First-principles data

Be2SnSiAs4 (I-4), lithium incorporated on the beryllium sublattice, Wyckoff 2c, x = 0, y = 0.5, z = 0.25, in the chemical potential limit that most favors the defect / r2SCAN with HSE06 band edges / formation energy with Fermi level at valence band top (charge 0): 0.97 eV / formation energy with Fermi level at valence band top (charge -1): 1.00 eV
cubic antiperovskite Ca3GeO, iron incorporated on the calcium sublattice, under the most favorable growth conditions for the defect / r2SCAN with HSE06 band edges / formation energy with Fermi level at valence band top (charge 0): 2.56 eV / formation energy with Fermi level at valence band top (charge -1): 2.67 eV / formation energy with Fermi level at valence band top (charge -2): 3.46 eV
CuAl3P2Se2 (P-4m2), selenium-site vacancy, under the most favorable growth conditions for the defect / r2SCAN with HSE06 band edges / formation energy with Fermi level at valence band top (charge +2): 2.05 eV / formation energy with Fermi level at valence band top (charge +1): 2.63 eV / formation energy with Fermi level at valence band top (charge 0): 2.38 eV / formation energy with Fermi level at valence band top (charge -1): 3.51 eV / formation energy with Fermi level at valence band top (charge -2): 5.34 eV
Cu10Te4S13 (Cm), magnesium incorporated on the copper sublattice, Wyckoff position 4b at (0.21, 0.25, 0.5), most favourable chemical potential limit for the defect / r2SCAN with HSE06 band edges (remark: further charges may be stable) / formation energy with Fermi level at valence band top (charge +1): 0.07 eV / formation energy with Fermi level at valence band top (charge 0): 1.25 eV / formation energy with Fermi level at valence band top (charge -1): 2.60 eV
cesium sodium titanium oxide CsNaTiO3 (Cmcm), magnesium incorporated on the sodium sublattice, under the most favorable growth conditions for the defect / r2SCAN with HSE06 band edges (remark: further charges may be stable) / formation energy with Fermi level at valence band top (charge +1): -2.95 eV
SiP2O7 (P63/m), carbon incorporated on the oxygen sublattice, 12i site at (0.06, 0.33, 0.09), under the growth conditions most favorable for the defect / r2SCAN with HSE06 band edges / formation energy with Fermi level at valence band top (charge -1): 9.31 eV / formation energy with Fermi level at valence band top (charge -2): 13.69 eV
Ba2MgSi2O7 (C2/c), Ba vacancy, in the growth that favours it most / r2SCAN with HSE06 band edges (remark: further charges may be stable) / formation energy with Fermi level at valence band top (charge +1): 5.61 eV / formation energy with Fermi level at valence band top (charge 0): 5.04 eV / formation energy with Fermi level at valence band top (charge -1): 5.35 eV / formation energy with Fermi level at valence band top (charge -2): 7.57 eV
orthorhombic BiVO4, lead incorporated on the bismuth sublattice, under the most favorable growth conditions for the defect / r2SCAN with HSE06 band edges / formation energy with Fermi level at valence band top (charge 0): 1.49 eV / formation energy with Fermi level at valence band top (charge -1): 2.27 eV
calcium copper antimonide CaCuSb (P63/mmc), copper-site vacancy, under the most favorable growth conditions for the defect / r2SCAN with HSE06 band edges (remark: Its formation energy is below zero at every Fermi level, so either the crystal takes up this defect in bulk, or a competing phase that would limit it isn't listed) / formation energy with Fermi level at valence band top (charge 0): -0.33 eV / formation energy with Fermi level at valence band top (charge -1): -0.32 eV
ZnSiAsP (I212121), hydrogen in an interstitial position, under the most favorable growth conditions for the defect / r2SCAN with HSE06 band edges / formation energy with Fermi level at valence band top (charge +1): 0.80 eV / formation energy with Fermi level at valence band top (charge -1): 2.99 eV
LaSi2P6 (Cmc21), lanthanum-site vacancy, Wyckoff site 4a, (x, y, z) = (0, 0.31, 0.98), atomic chemical potentials minimizing the defect formation energy / r2SCAN with HSE06 band edges (remark: further charges may be stable) / formation energy with Fermi level at valence band top (charge 0): 2.10 eV / formation energy with Fermi level at valence band top (charge -1): 3.51 eV / formation energy with Fermi level at valence band top (charge -2): 4.28 eV / formation energy with Fermi level at valence band top (charge -3): 5.28 eV
Ag2P3 (C2/m), Se on P's site, site 8j at 0.17 0.38 0.68, in the growth that favours it most / r2SCAN with HSE06 band edges / formation energy with Fermi level at valence band top (charge +1): 0.51 eV / formation energy with Fermi level at valence band top (charge 0): 1.31 eV / formation energy with Fermi level at valence band top (charge -1): 2.29 eV
γ-Ge3N4 (Fd-3m), germanium-site vacancy, Wyckoff 16d, x = 0.5, y = 0.5, z = 0.5, at equilibrium with the competing phases the host would decompose into / r2SCAN with HSE06 band edges / formation energy with Fermi level at valence band top (charge +4): 3.61 eV / formation energy with Fermi level at valence band top (charge +3): 4.02 eV / formation energy with Fermi level at valence band top (charge +2): 4.91 eV / formation energy with Fermi level at valence band top (charge +1): 5.94 eV / formation energy with Fermi level at valence band top (charge 0): 7.37 eV
Bi2(SO4)(TeO3)2 (C2/c), Cl on O's site, site 8f at 0.2 0.27 0.62, in the growth that favours it most / r2SCAN with HSE06 band edges (remark: further charges may be stable) / formation energy with Fermi level at valence band top (charge +1): -1.09 eV / formation energy with Fermi level at valence band top (charge 0): 1.97 eV / formation energy with Fermi level at valence band top (charge -1): 5.36 eV
Ca2GeO4 (Pnma), chlorine incorporated on the oxygen sublattice, position 8d, fractional coordinates 0.16, 0.54, 0.28, growth limit with the lowest E_form for this defect / r2SCAN with HSE06 band edges / formation energy with Fermi level at valence band top (charge +1): -1.73 eV / formation energy with Fermi level at valence band top (charge 0): 2.46 eV / formation energy with Fermi level at valence band top (charge -1): 6.21 eV
zinc-blende ZnTe, copper incorporated on the zinc sublattice, under the most favorable growth conditions for the defect / r2SCAN+rVV10 with HSE06 band edges / formation energy with Fermi level at valence band top (charge 0): 0.67 eV / formation energy with Fermi level at valence band top (charge -1): 0.91 eV
Ba3MgNb2O9 (P-3m1), O vacancy, site 6i at 0.17 0.83 0.67, in the growth that favours it most / r2SCAN with HSE06 band edges (remark: further charges may be stable) / formation energy with Fermi level at valence band top (charge +2): -6.11 eV / formation energy with Fermi level at valence band top (charge +1): -2.60 eV / formation energy with Fermi level at valence band top (charge 0): 1.34 eV
cubic ZnIn2S4 (Fd-3m), interstitial S, in the growth that favours it most / r2SCAN with HSE06 band edges (remark: further charges may be stable) / formation energy with Fermi level at valence band top (charge +4): -0.38 eV / formation energy with Fermi level at valence band top (charge +3): -0.17 eV / formation energy with Fermi level at valence band top (charge +2): 0.20 eV / formation energy with Fermi level at valence band top (charge +1): 1.07 eV / formation energy with Fermi level at valence band top (charge 0): 1.90 eV / formation energy with Fermi level at valence band top (charge -1): 4.86 eV
AgGaP2Se6 (P-31c), S on Se's site, in the growth that favours it most / r2SCAN+rVV10 with HSE06 band edges / formation energy with Fermi level at valence band top (charge +1): -0.04 eV / formation energy with Fermi level at valence band top (charge 0): 0.08 eV
Ba6SrZr(BO3)6 (R-3), barium-site vacancy, under the most favorable growth conditions for the defect / r2SCAN with HSE06 band edges (remark: further charges may be stable) / formation energy with Fermi level at valence band top (charge 0): 4.15 eV / formation energy with Fermi level at valence band top (charge -1): 4.33 eV / formation energy with Fermi level at valence band top (charge -2): 6.23 eV
Cs4Mg3H10 (Cmce), interstitial Mg, in equilibrium with the phases into which the crystal would decompose / r2SCAN with HSE06 band edges (remark: further charges may be stable) / formation energy with Fermi level at valence band top (charge +2): -2.81 eV / formation energy with Fermi level at valence band top (charge +1): -0.20 eV / formation energy with Fermi level at valence band top (charge 0): 2.85 eV
LaZn3As3 (Pnma), interstitial La, in the growth that favours it most / r2SCAN with HSE06 band edges (remark: further charges may be stable) / formation energy with Fermi level at valence band top (charge +3): 2.44 eV / formation energy with Fermi level at valence band top (charge +2): 2.83 eV / formation energy with Fermi level at valence band top (charge +1): 3.25 eV / formation energy with Fermi level at valence band top (charge 0): 3.69 eV
strontium aluminum niobium oxide Sr4AlNbO8 (P21/c), oxygen-site vacancy, site 4e, (x, y, z) = (0.05, 0.71, 0.87), μ limit with the lowest defect E_form / r2SCAN with HSE06 band edges (remark: further charges may be stable) / formation energy with Fermi level at valence band top (charge 0): 1.68 eV
HgCdTeSe (R3m), Li on Cd's site, in the growth that favours it most / r2SCAN+rVV10 with HSE06 band edges / formation energy with Fermi level at valence band top (charge 0): 0.35 eV / formation energy with Fermi level at valence band top (charge -1): 0.38 eV
Sr4SbAsO (I4mm), oxygen-site vacancy, under the most favorable growth conditions for the defect / r2SCAN+rVV10 with HSE06 band edges (remark: further charges may be stable) / formation energy with Fermi level at valence band top (charge +2): -0.88 eV / formation energy with Fermi level at valence band top (charge +1): -0.85 eV / formation energy with Fermi level at valence band top (charge 0): 0.63 eV
Cu3SbSe3 (Pnma), Sb on Se's site, site 4c at 0.01 0.25 0.36, in the growth that favours it most / r2SCAN with HSE06 band edges / formation energy with Fermi level at valence band top (charge 0): 1.36 eV / formation energy with Fermi level at valence band top (charge -1): 1.47 eV
lead zirconium titanium oxide Pb5ZrTi4O15 (Cmm2), titanium-site vacancy, site 4e, (x, y, z) = (0, 0.3, 0.45), μ limit with the lowest defect E_form / r2SCAN with HSE06 band edges (remark: further charges may be stable) / formation energy with Fermi level at valence band top (charge +1): 4.52 eV / formation energy with Fermi level at valence band top (charge 0): 4.87 eV / formation energy with Fermi level at valence band top (charge -1): 5.43 eV / formation energy with Fermi level at valence band top (charge -2): 6.45 eV / formation energy with Fermi level at valence band top (charge -4): 7.10 eV
Sr3Ge2B6O16 (P-1), antimony incorporated on the germanium sublattice, under the most favorable growth conditions for the defect / r2SCAN with HSE06 band edges / formation energy with Fermi level at valence band top (charge -1): 5.43 eV
MgAl2Se4 (R-3m), interstitial Se, in the growth that favours it most / r2SCAN+rVV10 with HSE06 band edges (remark: further charges may be stable) / formation energy with Fermi level at valence band top (charge 0): 1.68 eV / formation energy with Fermi level at valence band top (charge -2): 4.75 eV
RbBSe3 (P21/c), iodine incorporated on the selenium sublattice, site 4e, (x, y, z) = (0.04, 0.69, 0.86), μ limit with the lowest defect E_form / r2SCAN+rVV10 with HSE06 band edges / formation energy with Fermi level at valence band top (charge +1): 1.03 eV / formation energy with Fermi level at valence band top (charge 0): 1.78 eV / formation energy with Fermi level at valence band top (charge -1): 3.15 eV
alpha-Zn2V2O7, zinc-site vacancy, under the most favorable growth conditions for the defect / r2SCAN with HSE06 band edges / formation energy with Fermi level at valence band top (charge +4): 1.78 eV / formation energy with Fermi level at valence band top (charge +3): 1.48 eV / formation energy with Fermi level at valence band top (charge +2): 1.68 eV / formation energy with Fermi level at valence band top (charge +1): 2.05 eV / formation energy with Fermi level at valence band top (charge -2): 6.46 eV
In3GaP4 (P-43m), In vacancy, in the growth that favours it most / r2SCAN with HSE06 band edges (remark: further charges may be stable) / formation energy with Fermi level at valence band top (charge -3): 6.25 eV